CaEu$_3$Se$_4$ (space group Cmmm) was studied in r2SCAN+rVV10, where its cell volume V (16 atoms) equals 441.1 Å³.